First-principles data

Ce1 Cl2 Se2 Tl2 (I4/mmm, #139) by r²SCAN+rVV10 shifted to the HSE06 gap => calculated absorption onset relative to the band gap 0.04 eV, lowest photon energy with direct absorption coefficient α_dir ≥ 10 μm⁻¹ 1.97 eV, coefficient of direct absorption for 589 nm light 14 per μm, ideal solar cell efficiency for a 0.5 μm thick absorber with direct absorption only 31.8 %
Ag1 Cr1 S4 Zr1 (Cm, #8) by r²SCAN shifted to the HSE06 gap => calculated absorption onset relative to the band gap 0.12 eV, lowest photon energy with direct absorption coefficient α_dir ≥ 10 μm⁻¹ 2.22 eV, coefficient of direct absorption for 589 nm light 8.7 per μm, ideal solar cell efficiency for a 0.5 μm thick absorber with direct absorption only 26.3 %
Br12 Cu5 Mn1 (C2/m, #12) by r²SCAN+U+rVV10 shifted to the HSE06 gap => calculated absorption onset relative to the band gap 0.00 eV, lowest photon energy with direct absorption coefficient α_dir ≥ 10 μm⁻¹ 1.72 eV, ideal solar cell efficiency for a 0.5 μm thick absorber with direct absorption only 30.1 %
C16H12FeO2Se (P-1, #2) by r²SCAN+rVV10 shifted to the HSE06 gap => calculated absorption onset relative to the band gap 0.03 eV, lowest photon energy with direct absorption coefficient α_dir ≥ 10 μm⁻¹ 3.84 eV, coefficient of direct absorption for 589 nm light 0.00 per μm, ideal solar cell efficiency for a 0.5 μm thick absorber with direct absorption only 6.2 %
Ag1 O8 Re2 (P-1, #2) by r²SCAN+rVV10 shifted to the HSE06 gap => calculated absorption onset relative to the band gap 0.31 eV, lowest photon energy with direct absorption coefficient α_dir ≥ 10 μm⁻¹ 3.37 eV, coefficient of direct absorption for 589 nm light 0.00 per μm, ideal solar cell efficiency for a 0.5 μm thick absorber with direct absorption only 9.2 %
Ca1 Pb3 S4 (Cmmm, #65) by r²SCAN shifted to the HSE06 gap+SOC => calculated absorption onset relative to the band gap 0.04 eV, lowest photon energy with direct absorption coefficient α_dir ≥ 10 μm⁻¹ 1.66 eV, coefficient of direct absorption for 589 nm light 18 per μm, ideal solar cell efficiency for a 0.5 μm thick absorber with direct absorption only 7.0 %
Eu2TeI2 (R-3m) by r²SCAN+rVV10 shifted to the HSE06 gap => calculated absorption onset relative to the band gap 0.27 eV, lowest photon energy with direct absorption coefficient α_dir ≥ 10 μm⁻¹ 2.24 eV, coefficient of direct absorption for 589 nm light 0.00 per μm, ideal solar cell efficiency for a 0.5 μm thick absorber with direct absorption only 15.2 %
Ag1 Br4 Hg1 Li1 (Imma, #74) by r²SCAN+rVV10 shifted to the HSE06 gap => calculated absorption onset relative to the band gap 0.28 eV, lowest photon energy with direct absorption coefficient α_dir ≥ 10 μm⁻¹ 3.02 eV, coefficient of direct absorption for 589 nm light 0.19 per μm, ideal solar cell efficiency for a 0.5 μm thick absorber with direct absorption only 16.3 %
Cs2VPoSe2 (C2/m) by r²SCAN+rVV10 shifted to the HSE06 gap => calculated absorption onset relative to the band gap 0.28 eV, lowest photon energy with direct absorption coefficient α_dir ≥ 10 μm⁻¹ 2.43 eV, coefficient of direct absorption for 589 nm light 0.80 per μm, ideal solar cell efficiency for a 0.5 μm thick absorber with direct absorption only 15.3 %
Br1 Nd1 O3 Te1 (P4/nmm, #129) by r²SCAN+rVV10 shifted to the HSE06 gap (remark: 4f levels left out) => calculated absorption onset relative to the band gap 0.28 eV, lowest photon energy with direct absorption coefficient α_dir ≥ 10 μm⁻¹ 2.12 eV, coefficient of direct absorption for 589 nm light 7.6 per μm, ideal solar cell efficiency for a 0.5 μm thick absorber with direct absorption only 24.0 %
Cs3Ge2Br4Cl3 (Imm2) by r²SCAN+rVV10 shifted to the HSE06 gap => calculated absorption onset relative to the band gap 0.00 eV, lowest photon energy with direct absorption coefficient α_dir ≥ 10 μm⁻¹ 2.57 eV, coefficient of direct absorption for 589 nm light 6.1 per μm, ideal solar cell efficiency for a 0.5 μm thick absorber with direct absorption only 28.0 %
B1 Mg2 N3 Zn1 (P63/mmc, #194) by r²SCAN shifted to the HSE06 gap => calculated absorption onset relative to the band gap 0.03 eV, lowest photon energy with direct absorption coefficient α_dir ≥ 10 μm⁻¹ 5.32 eV, coefficient of direct absorption for 589 nm light 0.78 per μm, ideal solar cell efficiency for a 0.5 μm thick absorber with direct absorption only 19.7 %
Ag2 Ga1 Sc1 Se4 (I-4, #82) by r²SCAN+rVV10 shifted to the HSE06 gap => calculated absorption onset relative to the band gap 0.12 eV, lowest photon energy with direct absorption coefficient α_dir ≥ 10 μm⁻¹ 2.89 eV, coefficient of direct absorption for 589 nm light 0.00 per μm, ideal solar cell efficiency for a 0.5 μm thick absorber with direct absorption only 10.3 %
La1 Li3 Se6 Sm2 (C2/m, #12) by r²SCAN shifted to the HSE06 gap (remark: 4f levels left out) => calculated absorption onset relative to the band gap 0.92 eV, lowest photon energy with direct absorption coefficient α_dir ≥ 10 μm⁻¹ 3.28 eV, coefficient of direct absorption for 589 nm light 0.00 per μm, ideal solar cell efficiency for a 0.5 μm thick absorber with direct absorption only 2.2 %
Rb2CeBr4F2 (C2/m) by r²SCAN+rVV10 shifted to the HSE06 gap => calculated absorption onset relative to the band gap 0.23 eV, lowest photon energy with direct absorption coefficient α_dir ≥ 10 μm⁻¹ 2.96 eV, coefficient of direct absorption for 589 nm light 0.00 per μm, ideal solar cell efficiency for a 0.5 μm thick absorber with direct absorption only 10.0 %
Ca4As3 (Pbam) by r²SCAN+rVV10 shifted to the HSE06 gap => calculated absorption onset relative to the band gap 0.94 eV, lowest photon energy with direct absorption coefficient α_dir ≥ 10 μm⁻¹ 2.51 eV, coefficient of direct absorption for 589 nm light 1.2 per μm, ideal solar cell efficiency for a 0.5 μm thick absorber with direct absorption only 15.3 %
Ba5 Ca1 Te6 (C2/m, #12) by r²SCAN+rVV10 shifted to the HSE06 gap => calculated absorption onset relative to the band gap 0.44 eV, lowest photon energy with direct absorption coefficient α_dir ≥ 10 μm⁻¹ 2.92 eV, coefficient of direct absorption for 589 nm light 0.00 per μm, ideal solar cell efficiency for a 0.5 μm thick absorber with direct absorption only 7.0 %
Ag1 O8 V3 (C2/m, #12) by r²SCAN shifted to the HSE06 gap => calculated absorption onset relative to the band gap 0.22 eV, lowest photon energy with direct absorption coefficient α_dir ≥ 10 μm⁻¹ 1.83 eV, ideal solar cell efficiency for a 0.5 μm thick absorber with direct absorption only 27.6 %
Am1 O4 U1 (R-3m, #166) by r²SCAN+U shifted to the HSE06 gap => calculated absorption onset relative to the band gap 0.66 eV, lowest photon energy with direct absorption coefficient α_dir ≥ 10 μm⁻¹ 2.74 eV, coefficient of direct absorption for 589 nm light 0.00 per μm, ideal solar cell efficiency for a 0.5 μm thick absorber with direct absorption only 7.8 %
TlCuPaTe3 (Cmcm) by r²SCAN+rVV10 shifted to the HSE06 gap => calculated absorption onset relative to the band gap 0.17 eV, lowest photon energy with direct absorption coefficient α_dir ≥ 10 μm⁻¹ 2.98 eV, coefficient of direct absorption for 589 nm light 3.0 per μm, ideal solar cell efficiency for a 0.5 μm thick absorber with direct absorption only 19.1 %
Fe1 O6 Sr2 W1 (P-1, #2) by r²SCAN+U shifted to the HSE06 gap => calculated absorption onset relative to the band gap 0.18 eV, lowest photon energy with direct absorption coefficient α_dir ≥ 10 μm⁻¹ 2.28 eV, coefficient of direct absorption for 589 nm light 0.12 per μm, ideal solar cell efficiency for a 0.5 μm thick absorber with direct absorption only 15.8 %
Hg1 Nd1 Rb1 Te3 (Cmcm, #63) by r²SCAN+rVV10 shifted to the HSE06 gap (remark: 4f levels left out) => calculated absorption onset relative to the band gap 0.21 eV, lowest photon energy with direct absorption coefficient α_dir ≥ 10 μm⁻¹ 2.45 eV, coefficient of direct absorption for 589 nm light 4.1 per μm, ideal solar cell efficiency for a 0.5 μm thick absorber with direct absorption only 24.5 %
Ca1 La2 Mo1 O6 (P21/c, #14) by r²SCAN+U shifted to the HSE06 gap => calculated absorption onset relative to the band gap 0.19 eV, lowest photon energy with direct absorption coefficient α_dir ≥ 10 μm⁻¹ 4.01 eV, coefficient of direct absorption for 589 nm light 1.0 per μm, ideal solar cell efficiency for a 0.5 μm thick absorber with direct absorption only 8.1 %
Cd1 Ce2 N2 Se2 (P42/nmc, #137) by r²SCAN shifted to the HSE06 gap => calculated absorption onset relative to the band gap 0.02 eV, lowest photon energy with direct absorption coefficient α_dir ≥ 10 μm⁻¹ 2.28 eV, coefficient of direct absorption for 589 nm light 4.9 per μm, ideal solar cell efficiency for a 0.5 μm thick absorber with direct absorption only 24.0 %